| Compound | Symmetry | Method | Result |
|---|---|---|---|
| Na3CrCl6 | P-31c | r2SCAN+U | shear modulus 9.7 GPa; Young's modulus 25.5 GPa; Poisson ratio 0.31; density 2.29 g/cm³; hydrostatic bulk modulus 22.4 GPa; universal anisotropy index 0.20 |
| Hf6GaBi2 | P-62m | r2SCAN | shear modulus 56.0 GPa; Young's modulus 145 GPa; Poisson ratio 0.29; density 13.1 g/cm³; hydrostatic bulk modulus 113 GPa; universal anisotropy index 0.14 |
| Ba4FeOs2O12 | R-3m | r2SCAN | shear modulus 57.3 GPa; Young's modulus 148 GPa; Poisson ratio 0.29; density 7.57 g/cm³; hydrostatic bulk modulus 115 GPa; universal anisotropy index 0.39 |
| Sc6FeAs2 | P-62m | r2SCAN+rVV10 | shear modulus 31 GPa; Young's modulus 84 GPa |